Calculated properties

r²SCAN+U predicts that the (10-11) surface of TiNb3O6 (space group R-3) (ending in O over O and Nb, from the bulk band edges) has an E_vac − E_VBM of 4.6 eV.
DFT-r2SCAN gives the (101) surface plane of cesium strontium iodide (CsSrI3) (space group Pnma) an E_vac − E_VBM of 6.0 eV.